crystal  symmetry  method  remark  result
La7TcBr12  R-3  r2SCAN+rVV10  -  cell volume V (hexagonal axes) 2116 Å³; number of formula units Z 3
Li₂VO₃  C2/m  r2SCANh  -  cell volume V 202.6 Å³; number of atoms in the cell 24
Rb2LaReN4  I-4  HSE06  -  cell volume V 349.4 Å³; number of formula units Z 2; volume per atom 21.84 Å³
HfTiPt₂Se₆Te₂  P1  r2SCAN+D3(BJ)  -  cell volume V 292.0 Å³; number of formula units Z 1; volume per atom 24.33 Å³
rutile-type chromium dioxide  -  r²SCAN  -  cell volume V 56.46 Å³; number of atoms in the cell 6
Pt6AuMn  Fm-3m  PET-OMat-S (machine-learned potential)  not the ground state  cell volume V 502.2 Å³; number of formula units Z 4
InB₄As₂P₃  R3m  MACE-MPA-0 (machine-learned potential)  doubtful: it relaxed to a cell whose proportions differ from the given one's by over 8%  cell volume V (hexagonal axes, Z = 3) 442.8 Å³; volume per atom 14.76 Å³
CoTiV₄O₁₂  C2  r2SCAN+U  -  cell volume V (36 atoms) 486.0 Å³
wurtzite beryllium sulfide  -  r2SCAN+rVV10  -  cell volume V 57.44 Å³; number of formula units Z 2
chalcopyrite zinc silicon arsenide  I-42d  RPBE  -  cell volume V 365.3 Å³; number of atoms in the cell 16; volume per atom 22.83 Å³
In6P5As  R3  SevenNet-0 (machine-learned potential)  -  cell volume V (hexagonal axes, 36 atoms) 962.4 Å³
Y₃Al₂InN₆  P31m  rev-vdW-DF2  -  cell volume V 182.4 Å³; number of atoms in the cell 12; volume per atom 15.20 Å³